Calculated properties

[DFT-r2SCAN] amorphous S-Se-As (34 at.% Se and 27 at.% As, balance S) (remark: a learned potential made the glass): static dielectric constant = 10.081
[DFT-r2SCAN] AgZn3Ga4 (space group C2/m, no. 12): resistivity times mean free path along worst axis = 16.6 ×10⁻¹⁶ Ω m²
[DFT-r2SCAN] ZnCd3P8 (space group P1, no. 1): static dielectric constant = 10.5
[DFT-HSE06] MgCd2S3 (space group Cmc21): net magnetic moment = 0.00 μB per atom
[DFT-r2SCAN] Na4Al3Ge3O12Br (space group P-43n, no. 218) (remark: signs depend on the cell's orientation): piezoelectric stress coefficient (e14) = 0.23 C/m²
[DFT-r2SCAN] SrPdCuSb2 (space group P4/nmm): bulk modulus = 74 GPa
[DFT-r2SCAN] SrTcO3 (space group Imma, no. 74): net magnetic moment = 0.00 μB per atom
[DFT-r2SCAN] Ir2AuBe3 (space group P4/mmm): plasma frequency = 6.68 eV, rms Fermi velocity = 10.8 ×10⁵ m/s, resistivity times mean free path = 12.2 ×10⁻¹⁶ Ω m², lowest plasma frequency = 5.39 eV, highest plasma frequency = 7.24 eV, resistivity times mean free path along best axis = 10.1 ×10⁻¹⁶ Ω m²
[DFT-PBEsol] NaLiRaSnSe4 (space group I-4, no. 82): mean electronic relative permittivity = 5.861, long-wavelength refractive index (mean over directions) = 2.421, birefringence (extraordinary less ordinary index) = -0.017
[r²SCAN+rVV10] Na3Ba2EuBiSb2 (space group Amm2, no. 38): effective density of valence states at 300 K = 3.3e+20 per cm³, distance to the next valence band of its spin = 0.00 eV, distance to the valence top of the other spin = 0.84 eV
[DFT-HSE06] titanium tetrafluoride (TiF4) (space group P-1, no. 2): calculated least direct gap = 7.37 eV, calculated band gap with spin-orbit coupling = 7.35 eV
[DFT-HSE06] rock-salt yttrium nitride, interstitial Li atom: transition level above valence band (+1/0) = 1.10 eV, transition level below conduction band (+1/0) = 0.00 eV
[DFT-HSE06] Ga2GeSe (space group P-3m1, no. 164): volume = 25.0 Å³ per atom
[Meep, on r²SCAN] Re4Co3Ru (space group P-6m2, no. 187): wire-grid extinction ratio at 248 nm = 29.7 dB, wire-grid transmittance at 248 nm = 59 %
[DFT-r2SCAN] LiTmTa5 (space group P4/nmm, no. 129): formation energy = 0.04 eV per atom
[DFT-r2SCAN] Ni4Al (space group I4/m, no. 87): shear modulus = 86.1 GPa, Young's modulus = 226 GPa, Poisson ratio = 0.31, density = 7.96 g/cm³, hydrostatic bulk modulus = 201 GPa, universal anisotropy index = 1.4
[DFT-r2SCAN] clinoenstatite (magnesium metasilicate), evaluated at temperature T = 600 K: lattice thermal conductivity (a) = 4.5 W/(m K), lattice thermal conductivity (b) = 4.1 W/(m K), lattice thermal conductivity (c) = 6.2 W/(m K)
[r²SCAN with spin–orbit coupling] Ba3CaTe4 (space group Cmmm, no. 65): valence spin splitting = 0.00 meV, valence spin splitting coefficient α = 0.00 eV Å, conduction spin splitting = 0.00 meV, conduction spin splitting coefficient α = 0.00 eV Å
[r²SCAN with HSE06 band edges] Ru/CdS(10-10) metal-semiconductor junction (remark: this method failed a lab check: a barrier's change between two contacts on one III–V crystal; this method failed a lab check: a barrier's change between two nitrides or other such compounds on Si or Ge): electron barrier = -0.0341 eV, hole barrier = 2.20 eV [experiment: Ru on CdS: Schottky barrier for electrons 1.28 eV (in air)]
[DFT-r2SCAN] V3CP (space group Pnma, no. 62): mean Bader charge (V) = 1.12 e, mean Bader charge (C) = -1.74 e, mean Bader charge (P) = -1.63 e
[BLYP] NiAuCu2 (space group R3m, no. 160): net magnetic moment = 0.05 μB per atom
[DFT-r2SCAN] Pt2ZrAl (space group Pnma, no. 62): electrons per atom (filled shells, Pt 5d) = 9.0, band centre from the Fermi level (filled shells, Pt 5d) = -3.90 eV, electrons per atom (filled shells, Zr 4d) = 2.9, band centre from the Fermi level (filled shells, Zr 4d) = -2.70 eV, electrons per atom (filled shells, Al 3p) = 2.4, band centre from the Fermi level (filled shells, Al 3p) = -3.91 eV
[r²SCAN+rVV10] SrCaMgSbP (space group Cmc21, no. 36): bulk over shear modulus = 1.67, longitudinal sound speed = 4.75 km/s, transverse sound speed = 2.74 km/s, mean sound speed = 3.04 km/s, Debye temperature = 297 K, minimum lattice thermal conductivity = 0.61 W/(m K)
[r²SCAN+rVV10 with HSE06 band edges] cubic Si(100) on cubic Ar(100): valence offset (film less substrate) = 5.87 eV, conduction offset (film less substrate) = -3.42 eV
[DFT-HSE06] thallium bismuth sulfide (TlBiS2) (space group R-3m, no. 166), Bi-on-Tl antisite defect: transition level above valence band (+2/+1) = 0.83 eV, transition level below conduction band (+2/+1) = 0.00 eV, transition level above valence band (+1/0) = 0.83 eV, transition level below conduction band (+1/0) = 0.00 eV
[r²SCAN with HSE06 band edges] Al2(CN2)3 (space group R-3c), Al on N's site (remark: further charges may be stable): transition level above valence band (+1/0) = 2.94 eV, transition level below conduction band (+1/0) = 1.23 eV
[DFT-PBEsol] NbRh2Zn (space group I4/mmm, no. 139) (remark: without LO-TO splitting): highest zone-center phonon frequency = 218 cm⁻¹
[r²SCAN+rVV10] R32 Ni3S2(01-12) on Pm-3m HfRu(110): shortest distance across = 2.36 Å
[HSE06 with spin–orbit coupling] monoclinic Cu2SiS3 (space group Cc, no. 9), hole carriers: highest power factor over relaxation time (300 K) = 6.1 ×10¹⁰ W/(m K² s), highest power factor over relaxation time (600 K) = 22 ×10¹⁰ W/(m K² s), highest power factor over relaxation time (900 K) = 38 ×10¹⁰ W/(m K² s)
[r²SCAN+U, scaled to measurement] CaSiTeO6 (space group P312, no. 149), ion: Mn2+: energy of Mn²⁺'s emission from r2SCAN+U = 2.372 eV
[HSE06+D3] LiBiF6 (space group P-1): formation energy = -2.19 eV per atom
[r²SCAN+rVV10] Cs6CaS4 (space group P63mc, no. 186): electrons per atom (filled shells, Cs 5p) = 6.0, band centre from the valence band top (filled shells, Cs 5p) = -8.33 eV, electrons per atom (filled shells, S 3p) = 5.4, band centre from the valence band top (filled shells, S 3p) = -0.60 eV